## BaNd2ZnO5 (I4/mcm, tetragonal)
r2SCAN meta-GGA results
rms atomic displacement of barium per Cartesian direction at 298 K: 0.084 Å
rms atomic displacement of neodymium per Cartesian direction at 298 K: 0.065 Å
rms atomic displacement of zinc per Cartesian direction at 298 K: 0.072 Å
rms atomic displacement of oxygen per Cartesian direction at 298 K: 0.092 Å

## ceria (CeO2) (Fm-3m, cubic)
r2SCAN meta-GGA results
rms atomic displacement of cerium per Cartesian direction at 298 K: 0.059 Å
rms atomic displacement of oxygen per Cartesian direction at 298 K: 0.080 Å

## BaY2O4 (Pnma, orthorhombic)
r2SCAN meta-GGA results
rms atomic displacement of barium per Cartesian direction at 298 K: 0.079 Å
rms atomic displacement of yttrium per Cartesian direction at 298 K: 0.066 Å
rms atomic displacement of oxygen per Cartesian direction at 298 K: 0.082 Å

## Ca2BeGe2O7 (P-421m, tetragonal)
r2SCAN meta-GGA results
rms atomic displacement of calcium per Cartesian direction at 298 K: 0.108 Å
rms atomic displacement of beryllium per Cartesian direction at 298 K: 0.094 Å
rms atomic displacement of germanium per Cartesian direction at 298 K: 0.077 Å

## BaTiOF4 (Pbcm)
r2SCAN meta-GGA results
rms atomic displacement of barium per Cartesian direction at 298 K: 0.104 Å
rms atomic displacement of titanium per Cartesian direction at 298 K: 0.083 Å
rms atomic displacement of oxygen per Cartesian direction at 298 K: 0.101 Å
rms atomic displacement of fluorine per Cartesian direction at 298 K: 0.125 Å

## Sc3AsTe3 (P63/m, hexagonal)
r2SCAN+rVV10 results
rms atomic displacement of scandium per Cartesian direction at 298 K: 0.094 Å
rms atomic displacement of arsenic per Cartesian direction at 298 K: 0.085 Å
rms atomic displacement of tellurium per Cartesian direction at 298 K: 0.096 Å

## Ca3Ir4Ge4 (I-43m, cubic)
r2SCAN meta-GGA results
rms atomic displacement of calcium per Cartesian direction at 298 K: 0.148 Å
rms atomic displacement of iridium per Cartesian direction at 298 K: 0.072 Å
rms atomic displacement of germanium per Cartesian direction at 298 K: 0.084 Å

## Ti8ON4 (P-4m2, tetragonal)
r2SCAN meta-GGA results
rms atomic displacement of titanium per Cartesian direction at 298 K: 0.067 Å
rms atomic displacement of oxygen per Cartesian direction at 298 K: 0.067 Å
rms atomic displacement of nitrogen per Cartesian direction at 298 K: 0.062 Å

## BaYCuTe2Se (Cmcm, orthorhombic)
r2SCAN+rVV10 results
rms atomic displacement of barium per Cartesian direction at 298 K: 0.106 Å
rms atomic displacement of yttrium per Cartesian direction at 298 K: 0.093 Å
rms atomic displacement of copper per Cartesian direction at 298 K: 0.137 Å
rms atomic displacement of tellurium per Cartesian direction at 298 K: 0.095 Å
rms atomic displacement of selenium per Cartesian direction at 298 K: 0.093 Å

## wulfenite (PbMoO4) (I41/a)
r2SCAN meta-GGA results
rms atomic displacement of lead per Cartesian direction at 298 K: 0.111 Å
rms atomic displacement of molybdenum per Cartesian direction at 298 K: 0.093 Å
rms atomic displacement of oxygen per Cartesian direction at 298 K: 0.121 Å

## BaPdSe2 (Cmcm, orthorhombic)
r2SCAN+rVV10 results
rms atomic displacement of barium per Cartesian direction at 298 K: 0.127 Å
rms atomic displacement of palladium per Cartesian direction at 298 K: 0.108 Å
rms atomic displacement of selenium per Cartesian direction at 298 K: 0.112 Å

## MgHfN2 (I41/amd)
r2SCAN meta-GGA results
rms atomic displacement of magnesium per Cartesian direction at 298 K: 0.072 Å
rms atomic displacement of hafnium per Cartesian direction at 298 K: 0.055 Å
rms atomic displacement of nitrogen per Cartesian direction at 298 K: 0.061 Å

## BaGaAsO (P63mc, hexagonal)
r2SCAN meta-GGA results
rms atomic displacement of barium per Cartesian direction at 298 K: 0.099 Å
rms atomic displacement of gallium per Cartesian direction at 298 K: 0.094 Å
rms atomic displacement of arsenic per Cartesian direction at 298 K: 0.091 Å
rms atomic displacement of oxygen per Cartesian direction at 298 K: 0.103 Å

## pyrite-type ZnSe2 (Pa-3)
r2SCAN meta-GGA results
rms atomic displacement of zinc per Cartesian direction at 298 K: 0.133 Å
rms atomic displacement of selenium per Cartesian direction at 298 K: 0.091 Å

## LiInF4 (Pbcn, orthorhombic)
r2SCAN meta-GGA results
rms atomic displacement of lithium per Cartesian direction at 298 K: 0.117 Å
rms atomic displacement of indium per Cartesian direction at 298 K: 0.078 Å
rms atomic displacement of fluorine per Cartesian direction at 298 K: 0.108 Å

## Sr2CuWO6 (I4/m)
r2SCAN meta-GGA results
rms atomic displacement of strontium per Cartesian direction at 298 K: 0.091 Å
rms atomic displacement of copper per Cartesian direction at 298 K: 0.074 Å
rms atomic displacement of tungsten per Cartesian direction at 298 K: 0.062 Å
rms atomic displacement of oxygen per Cartesian direction at 298 K: 0.099 Å